Formula & Space group & Theory & Result \\
\hline
ZrMg5Sc2 & Amm2 & DFT (r2SCAN) & elastic constant (C11) 113 GPa; elastic constant (C12) 46.5 GPa; elastic constant (C13) 0.9 GPa; elastic constant (C22) 62.9 GPa; elastic constant (C23) 47.0 GPa; elastic constant (C33) 113 GPa \\
LuMoO4Cl & P-1 & DFT (r2SCAN) & elastic constant (C11) 108 GPa; elastic constant (C12) 76.6 GPa; elastic constant (C13) 43.4 GPa; elastic constant (C22) 140 GPa; elastic constant (C23) 47.3 GPa; elastic constant (C33) 112 GPa \\
6H-perovskite Ir2BiBa3O9 & - & DFT (r2SCAN) & elastic constant (C46) 5.9 GPa \\
W6Mo & R-3 & DFT (r2SCAN) & elastic constant (C15) 12.4 GPa \\
C9H6O & P212121 & r2SCAN+rVV10 & elastic constant (C44) 4.2 GPa; elastic constant (C55) 2.4 GPa; elastic constant (C66) 1.6 GPa \\
TiHf4N5 & I4/m & DFT (r2SCAN) & elastic constant (C11) 538 GPa; elastic constant (C12) 149 GPa; elastic constant (C13) 117 GPa; elastic constant (C33) 600 GPa; elastic constant (C44) 139 GPa; elastic constant (C66) 157 GPa \\
dicalcium ferrite & Ima2 & r2SCAN+U & elastic constant (C11) 207 GPa; elastic constant (C12) 109 GPa; elastic constant (C13) 89.9 GPa; elastic constant (C22) 241 GPa; elastic constant (C23) 81.4 GPa; elastic constant (C33) 224 GPa \\
Gd2Sn2O7 & Fd-3m & DFT (r2SCAN) & elastic constant (C11) 321 GPa; elastic constant (C12) 116 GPa; elastic constant (C44) 96.0 GPa \\